We ran rev-vdW-DF2 on TiW3 (space group No. 71) and found that its cell volume V (Z = 2) is 126.5 Å³. When Hf5Si4 (space group P41212) is calculated with r2SCAN, the cell volume V is 635.8 Å³, the number of atoms in the cell is 36 and the volume per atom is 17.66 Å³. When Fe6Co2MnNi (space group No. 99) is calculated with MACE-MPA-0 (machine-learned potential), the cell volume V is 116.3 Å³ and the number of formula units Z is 1. When In2PAs (space group P-4m2) is calculated with PET-MAD-S 1.6 (machine-learned potential), the cell volume V is 108.2 Å³, the number of atoms in the cell is 4 and the volume per atom is 27.05 Å³. We ran r2SCAN on La8Sb3I8 (space group No. 164) and found that its cell volume V (19 atoms) is 801.4 Å³. When hexagonal MoSi2 is calculated with WC, the cell volume V (Z = 3) is 120.5 Å³. We ran r²SCAN+U on UV2O6 (space group P-1) and found that its cell volume V is 103.7 Å³, its number of formula units Z is 1 and its volume per atom is 11.52 Å³. When DyAl2Si2 (space group P-3m1) is calculated with r2SCAN (remark: not the ground state), the cell volume V is 101.6 Å³, the number of atoms in the cell is 5 and the volume per atom is 20.31 Å³. We ran PET-OMat-S (machine-learned potential) on Pt4Pd2Si3 (space group Amm2) and found that its cell volume V (Z = 2) is 264.1 Å³ and its volume per atom is 14.67 Å³. We ran WC on CsK2Au3Sb2 (space group No. 166) and found that its cell volume V (hexagonal axes, Z = 3) is 742.6 Å³. When ordered Mg0.5Cd0.5Sc4Zr (space group No. 139) is calculated with r2SCAN, the cell volume V is 569.5 Å³, the number of atoms in the cell is 24 and the volume per atom is 23.73 Å³. We ran r2SCAN on ordered Hf0.5Zr0.5NiGe2 (space group No. 99) and found that its cell volume V (8 atoms) is 127.7 Å³. We ran PBEsol on cubic BaCl2 (space group No. 225) and found that its cell volume V (Z = 4) is 377.0 Å³ and its volume per atom is 31.42 Å³. We ran HSE06 on T-YTaO4 (space group No. 88) and found that its cell volume V is 295.1 Å³ and its number of formula units Z is 4. When LuNiIn (space group No. 189) is calculated with r2SCAN, the cell volume V is 170.8 Å³, the number of atoms in the cell is 9 and the volume per atom is 18.98 Å³. When Sr3La3Ga2O10 (space group No. 42) is calculated with PBEsol, the cell volume V is 1032 Å³, the number of atoms in the cell is 72 and the volume per atom is 14.33 Å³.